Simulation summary

| formula | symmetry | theory | excess of the RPA's formation energy over the functional's [eV per atom] |
|---|---|---|---|
| rhombohedral F$_{6}$PdSr | R$\bar{3}$, no. 148 | derived from our DFT code (r2SCAN) and from the RPA on formation and cohesion (on r2SCAN's orbitals) | 0.17 |
| famatinite-type Cu$_{3}$SbSe$_{4}$ | - | derived from ABINIT (r2SCAN) and from the RPA on formation and cohesion (on r2SCAN's orbitals) | 0.012 |